Calculated properties

## double perovskite RuErBa2O6
r²SCAN results
η_Q(O): 0.04
absolute value of the nuclear quadrupole coupling constant of oxygen: 3.28 MHz
highest zero-field quadrupole resonance frequency of the O nuclei: 0.985 MHz

## HfPt7Si2 [I4/mmm]
r²SCAN results
η_Q(Hf): 0.00
η_Q(Si): 0.00

## Rh2IrInB (rhodium iridium indium boride) [P4/mmm]
r²SCAN results
η_Q(B): 0.00
absolute value of the nuclear quadrupole coupling constant of boron: 0.379 MHz
highest zero-field quadrupole resonance frequency of the B nuclei: 0.189 MHz

## AgPd2AuF8 [P-1]
r²SCAN+rVV10 results
η_Q(Ag): 0.12

## Ga2ZnIr2TiLi2 [P-4m2]
r²SCAN results
η_Q(Zn): 0.00
absolute value of the nuclear quadrupole coupling constant of zinc: 4.33 MHz
highest zero-field quadrupole resonance frequency of the Zn nuclei: 1.30 MHz

## Au3O8C2 [P21/c]
r²SCAN results
η_Q(C): 0.17

## GaGeSb [P-3m1]
r²SCAN+rVV10 results
η_Q(Sb): 0.00
absolute value of the nuclear quadrupole coupling constant of antimony: 247 MHz
highest zero-field quadrupole resonance frequency of the Sb nuclei: 74.1 MHz

## LiYbCu2P2 (lithium ytterbium copper phosphide) [P-3m1]
r²SCAN results
η_Q(P): 0.01

## Pt2CaB2C [I4/mmm]
r²SCAN results
η_Q(C): 0.00

## PdPt [I41/amd]
r²SCAN results
η_Q(Pd): 0.00

## LiCm2IrO6 [P21/c]
r²SCAN results
η_Q(Li): 0.99
absolute value of the nuclear quadrupole coupling constant of lithium: 0.088 MHz
highest zero-field quadrupole resonance frequency of the Li nuclei: 0.051 MHz

## Sr6Ir(CN2)2N3 [P21212]
r²SCAN results
η_Q(C): 0.03